DFT results

[r2SCAN] Sr8RhSi2O14 [C2]: isochoric heat capacity (50 K) = 110 J/(mol K), isochoric heat capacity (100 K) = 255 J/(mol K), isochoric heat capacity (200 K) = 412 J/(mol K), isochoric heat capacity (298 K) = 492 J/(mol K), isochoric heat capacity (600 K) = 580 J/(mol K), isochoric heat capacity (1000 K) = 605 J/(mol K)
[r2SCAN] LuRu2Si2 [I4/mmm]: energy above hull = 0.0 meV/atom, cohesive energy = 6.18 eV/atom, states at Fermi level = 0.43 per eV per atom, unenhanced Sommerfeld coefficient = 5.10 mJ/(mol K²), density = 8.93 g/cm³
[r2SCAN] Sc3ZnIn3 [C2/m]: energy above hull = 111 meV/atom, cohesive energy = 3.38 eV/atom, states at Fermi level = 0.48 per eV per atom, unenhanced Sommerfeld coefficient = 7.91 mJ/(mol K²), density = 5.76 g/cm³
[PET-OMAD-S (machine-learned potential)] SbNO [I2_12_12_1]: lowest optical phonon at the zone centre (negative if imaginary) = 149.0 cm⁻¹, mean linear thermal expansion coefficient at 300 K = 8.799 10⁻⁶/K, mean Grüneisen parameter at 300 K = 0.350, heat capacity at constant pressure at 300 K = 56.67 J/(mol K), entropy at 298.15 K = 70.71 J/(mol K)
[r2SCAN+rVV10] cadmium sulphide (CdS) [P6_3mc]: isochoric heat capacity (50 K) = 17.6 J/(mol K), isochoric heat capacity (100 K) = 30.2 J/(mol K), isochoric heat capacity (200 K) = 42.4 J/(mol K), isochoric heat capacity (298 K) = 46.2 J/(mol K), isochoric heat capacity (600 K) = 49.0 J/(mol K), isochoric heat capacity (1000 K) = 49.6 J/(mol K); vs experimental value: CdS (wurtzite, P63mc): heat capacity 47.3 J/(mol K) (300 K)
[r2SCAN+rVV10] C24H24F6PS16 [P-1]: energy above hull = 147 meV/atom, cohesive energy = 4.46 eV/atom, states at Fermi level = 0.06 per eV per atom, unenhanced Sommerfeld coefficient = 9.2 mJ/(mol K²), density = 1.91 g/cm³
[PBEsol] rock-salt titanium carbide (TiC): mean linear thermal expansion coefficient at 300 K = 5.485 10⁻⁶/K, mean Grüneisen parameter at 300 K = 1.541, heat capacity at constant pressure at 300 K = 34.22 J/(mol K), entropy at 298.15 K = 24.08 J/(mol K); vs experimental value: linear thermal expansion coefficient 7.8 10⁻⁶/K (NaCl type, 298 to 1273 K), heat capacity 33.79 J/(mol K) (298 K), standard entropy 24.3 J/(mol K) (B1, 298 K)
[r2SCAN] ZrRhSb [F-43m]: lowest optical phonon at the zone centre (negative if imaginary) = 183.6 cm⁻¹, mean linear thermal expansion coefficient at 300 K = 7.038 10⁻⁶/K, mean Grüneisen parameter at 300 K = 1.670, heat capacity at constant pressure at 300 K = 71.52 J/(mol K), entropy at 298.15 K = 97.53 J/(mol K)
[r2SCAN] AuSn4 with Fe substituted for 2 of the 4 Au atoms and Pb for 2 of the 16 Sn atoms: volume change on forming from the elements = -2.11 %, heat of formation = 0.0144 eV/atom, energy above competing phases = 0.066 eV/atom
[r2SCAN] Y3Au2Zn2Si4 [Immm]: energy above hull = 7 meV/atom, cohesive energy = 4.43 eV/atom, states at Fermi level = 0.38 per eV per atom, unenhanced Sommerfeld coefficient = 9.8 mJ/(mol K²), density = 7.15 g/cm³, formation energy with spin-orbit coupling = -0.742 eV/atom
[r2SCAN] cadmium orthoborate (Cd3(BO3)2) [Pnnm]: isochoric heat capacity (50 K) = 42 J/(mol K), isochoric heat capacity (100 K) = 94 J/(mol K), isochoric heat capacity (200 K) = 155 J/(mol K), isochoric heat capacity (298 K) = 190 J/(mol K), isochoric heat capacity (600 K) = 240 J/(mol K), isochoric heat capacity (1000 K) = 260 J/(mol K)
[r2SCAN] Ta4Mo3Pt [Pmmm]: energy above hull = 20 meV/atom, cohesive energy = 7.13 eV/atom, states at Fermi level = 0.50 per eV per atom, unenhanced Sommerfeld coefficient = 9.52 mJ/(mol K²), density = 15.07 g/cm³, formation energy with spin-orbit coupling = -0.339 eV/atom